Simulation summary

Compound & Space group & Case & Theory & Result \\
\hline
Sc$_5$CuSe$_6$S$_2$ & R3m & - & r2SCAN meta-GGA & a-axis length 7.738 angstrom; unit cell dimension c 19.04 angstrom; D$_{calc}$ 4.169 g cm⁻³; average nearest-neighbor distance 2.502 angstrom \\
lead cobalt tungstate (Pb2CoWO6) & No. 12 & (10-1) surface plane, terminated by 2 O, with O beneath, from the bulk band edges & HSE06 hybrid DFT & CBM depth below vacuum 3.38 eV \\
anti-Ruddlesden-Popper Ca$_4$Sb$_2$O & I4/mmm & - & r²SCAN+rVV10 shifted to the HSE06 gap & n$_∞$ 2.76; high-frequency dielectric constant 7.63; n at 589 nm 3.24; birefringence in the long-wavelength limit 0.089; birefringence Δn at 589 nm 0.177; optical absorption edge at 1 μm⁻¹ (direct transitions only) 1.84 eV \\
(0001)-oriented HgGa$_2$Se$_2$ surface & R$\bar{3}$m & terminated by half a layer of Hg over Se & r²SCAN+rVV10 & surface formation energy 0.28 J m⁻² \\